monoclinic HgC4N3H5Cl2 [P2_1/m, No. 11] was studied in r²SCAN+rVV10, where its frequency of the highest phonon mode equals 3533 cm⁻¹, its highest LO phonon frequency at Γ equals 3533 cm⁻¹, its average phonon frequency equals 956 cm⁻¹, its Debye temperature from the first moment of the phonon density of states equals 1834 K, its largest gap in the vibrational density of states (VDOS) equals 1494 cm⁻¹ and its zero-point energy correction equals 177.8 meV/atom.
The (0 1 0) facet of monoclinic PRuS [P2_1/c, No. 14] (top layer PS, then 2 Ru) was studied in r2SCAN meta-GGA, where its Δz of surface S (positive away from the slab center) equals 0.01 Å and its Δz of surface P (positive away from the slab center) equals -0.07 Å.
Mn2Ti3W(PO4)6 [R3] was studied in r²SCAN+U, where its μ_W equals 1.45 μ_B.
tetragonal Fe2Ge3 [P-4c2, No. 116] was studied in revTPSS, where its V/N equals 13.2 Å3/atom.
Within r2SCAN meta-GGA, Ba2SrV2O8 [R-3m] is found to have a V/N of 15.4 Å3/atom.
SbAs3Se6 [P21/m] was studied in r²SCAN+rVV10, where its m_h* along b equals 0.35 m_0, its effective mass of holes at 5° to the a-axis equals 0.70 m_0 and its hole effective mass at 5° from the normal to the ab plane equals 7.0 m_0.
tetragonal AlBaSr [I4mm, No. 107] was studied in r2SCAN meta-GGA, where its real part of the relative permittivity at 633 nm equals -5.5 and its ε_2 at 633 nm equals 9.4.
hexagonal O2Sc2Te [P6_3/mmc, No. 194] was studied in r2SCAN meta-GGA, where its σ_abs/V for a small spherical nanoparticle in water at λ = 400–700 nm equals 7.5 μm²/μm³ and its σ_abs/V for a small spherical nanoparticle in water at λ = 700–1350 nm equals 1.5 μm²/μm³.
Within dielectric-dependent PBE0, a-Be0.9Ti0.1O1.1 on a 4H-SiC substrate (remark: a learned potential made the glass) is found to have a calculated insulator bandgap E_g of 6.680 eV.
Within r²SCAN with HSE06 band edges, Cl on O's site in CaB4O7 [Pmn21] (site 2a at 0 0.78 0.6) (remark: further charges may be stable) is found to have a (+/-) level relative to the valence band maximum of 5.58 eV and a (+/-) level's depth below the conduction band minimum of 3.01 eV.
stibiocolumbite (NbO4Sb) (at T = 600 K) was studied in r2SCAN meta-GGA, where its cubic force at classical thermal amplitudes (% of harmonic) equals 20, its percent 4-phonon contribution to τ⁻¹ of heat-carrying phonons equals 24 and its off-diagonal contribution to lattice thermal conductivity in percent equals 58.
Within r²SCAN+SOC, hole carriers in trigonal BaMgO8Si2Sr2 [P-3m1, No. 164] is found to have a max. power factor/τ (T = 300 K) of 19 ×10¹⁰ W/(m K² s), a max. power factor/τ (T = 600 K) of 30 ×10¹⁰ W/(m K² s) and a max. power factor/τ (T = 900 K) of 35 ×10¹⁰ W/(m K² s).
K3LiCd2F9 [P-3m1] was studied in r2SCAN meta-GGA, where its E_form equals -2.62 eV per atom.
CaZrGeO5 [P-1] was studied in r2SCAN meta-GGA, where its averaged Ca self-IFC equals 108 N/m, its averaged Zr self-IFC equals 360 N/m, its averaged Ge self-IFC equals 584 N/m and its averaged O self-IFC equals 231 N/m.
Within r2SCAN meta-GGA, triclinic Mo4O15Sm2 [P-1, No. 2] is found to have an elastic shear modulus of 32.7 GPa, a modulus of elasticity in tension of 83.6 GPa, a ν of 0.28, a mass density of 4.74 g/cm3, a K of 61.4 GPa and a universal anisotropy factor A_U of 0.21.
triclinic As2Cu4O9 [P-1, No. 2] was studied in r2SCAN meta-GGA, where its C44 equals 24.0 GPa, its C55 equals 64.8 GPa, its C66 equals 24.7 GPa, its C14 equals 0.1 GPa, its C15 equals -18.9 GPa and its C16 equals -0.8 GPa.